Simulation summary

Q: What does PET-OMat-S (machine-learned potential) give for InAlAsP (Pmn21)?
A: The unit cell volume is 198.8 Å³, the number of formula units Z is 2 and the volume per atom is 24.86 Å³.